First-principles data

revPBE predicts that trigonal LiTiTe2 (P-3m1, #164) has a net magnetic moment of 0.68 μB per formula unit.